Calculated properties

1. orthorhombic Na$_3$RhH$_4$ (Cmcm, No. 63): r2SCAN cell volume (32 atoms) 425.3 Å³, volume per atom 13.29 Å³
2. orthorhombic Sr$_8$Pd$_3$Ag$_2$ (Cmmm, No. 65): r2SCAN cell volume (Z = 2) 883.0 Å³
3. orthorhombic Zn$_2$PtAg (Pmmm, No. 47): r2SCAN cell volume (Z = 1) 59.53 Å³
4. trigonal Sn$_3$Cd$_3$SSe$_5$ (P3m1, No. 156): PBEsol cell volume (12 atoms) 374.6 Å³
5. tetragonal Hf$_2$WSb (P4/mmm, No. 123): rVV10 cell volume 82.11 Å³, number of formula units Z 1, volume per atom 20.53 Å³
6. tetragonal Zr$_2$Sn (I4/mmm, No. 139): LDA cell volume 127.1 Å³, number of atoms in the cell 6
7. orthorhombic Nb$_3$Mo$_2$Rh (Cmmm, No. 65): r2SCAN cell volume (24 atoms) 394.3 Å³
8. orthorhombic CaSi$_2$B$_2$O$_8$ (Pnma, No. 62): HSE06+D3 cell volume (52 atoms) 535.1 Å³